{"compound": "CrFe4Pd", "space_group": "F-43m, no. 216", "method": "r2SCAN", "cell volume V [Å³]": 321.1, "number of formula units Z": 4}
{"compound": "Cl4Cs2Yb", "space_group": "I4/mmm, no. 139", "method": "PET-OMat-S (machine-learned potential)", "cell volume V (14 atoms) [Å³]": 490.8}
{"compound": "Ba3SrPd2O6", "space_group": "C2", "method": "MACE-MPA-0 (machine-learned potential)", "cell volume V [Å³]": 421.4, "number of formula units Z": 2}
{"compound": "ordered Cd0.5Mg0.5S0.75Te0.25", "space_group": "R3m, no. 160", "method": "PET-OMAD-S+D3(BJ) (machine-learned potential)", "cell volume V (hexagonal axes) [Å³]": 598.2, "number of atoms in the cell": 24}
{"compound": "Mn3ReGa4Si4", "space_group": "I4mm", "method": "PBEsol", "cell volume V [Å³]": 299.9, "number of formula units Z": 2}
{"compound": "BCl2O3RbZn2", "space_group": "R32, no. 155", "method": "LDA", "cell volume V (hexagonal axes, 27 atoms) [Å³]": 545.4, "volume per atom [Å³]": 20.20}
{"compound": "ZnSn2As3", "space_group": "Cc", "method": "r2SCAN+rVV10", "cell volume V (Z = 4) [Å³]": 644.2}
{"compound": "Na2PtTe2", "space_group": "Immm, no. 71", "method": "r2SCAN+rVV10", "cell volume V (Z = 2) [Å³]": 269.1}
{"compound": "AgTlSiSe4", "space_group": "I-4", "method": "r2SCAN", "cell volume V [Å³]": 371.1, "number of atoms in the cell": 14, "volume per atom [Å³]": 26.51}
{"compound": "Cd2Ge2K", "space_group": "I4/mmm, no. 139", "method": "r2SCAN", "cell volume V (10 atoms) [Å³]": 243.1}
{"compound": "B19 MoRh", "space_group": "Pmma, no. 51", "method": "HSE06", "cell volume V [Å³]": 56.88, "number of formula units Z": 2, "volume per atom [Å³]": 14.22}
{"compound": "ordered Ba0.5Sr0.5Zn2", "space_group": "Immm, no. 71", "method": "PET-OMat-S (machine-learned potential)", "cell volume V [Å³]": 330.5, "number of atoms in the cell": 12}
{"compound": "Al4AsNP2", "space_group": "Pmm2, no. 25", "method": "LDA", "cell volume V [Å³]": 139.4, "number of atoms in the cell": 8}
{"compound": "ordered Y3In0.5Al0.5", "space_group": "P4/mmm, no. 123", "method": "r2SCAN", "cell volume V (8 atoms) [Å³]": 226.2}
{"compound": "CrO6PbReSr", "space_group": "F-43m, no. 216", "method": "MACE-MPA-0 (machine-learned potential)", "cell volume V [Å³]": 508.5, "number of atoms in the cell": 40}
{"compound": "KPtSb", "space_group": "P63/mmc, no. 194", "method": "r2SCAN+rVV10", "cell volume V [Å³]": 176.9, "number of atoms in the cell": 6}
{"compound": "PS3Se2Y6", "space_group": "C2/m, no. 12", "method": "r2SCAN", "cell volume V (24 atoms) [Å³]": 536.4, "volume per atom [Å³]": 22.35}
{"compound": "Ge2La2NbTi", "space_group": "P-4m2, no. 115", "method": "MACE-MPA-0 (machine-learned potential)", "cell volume V (Z = 1) [Å³]": 139.2, "volume per atom [Å³]": 23.19}
{"compound": "Be2Cd2SeTe3", "space_group": "Amm2, no. 38", "method": "PBEsol+U", "cell volume V [Å³]": 420.1, "number of formula units Z": 2}
{"compound": "Sc2H2FBr3", "space_group": "P3m1", "method": "PET-MAD-S 1.6+D3(BJ) (machine-learned potential)", "cell volume V [Å³]": 133.7, "number of atoms in the cell": 8, "volume per atom [Å³]": 16.72}
{"compound": "LaS6SbTi", "space_group": "P21/m, no. 11", "method": "r2SCAN+rVV10", "cell volume V [Å³]": 409.5, "number of formula units Z": 2}
{"compound": "L10 NiPt", "space_group": "P4/mmm, no. 123", "method": "PBEsol", "cell volume V (Z = 1) [Å³]": 25.67}
{"compound": "CaTa2O6", "space_group": "Pm-3", "method": "HSE06", "cell volume V [Å³]": 470.5, "number of formula units Z": 4, "volume per atom [Å³]": 13.07}
{"compound": "CaSrTe2", "space_group": "R3m, no. 160", "method": "r2SCAN", "cell volume V (hexagonal axes) [Å³]": 425.0, "number of formula units Z": 3, "volume per atom [Å³]": 35.42}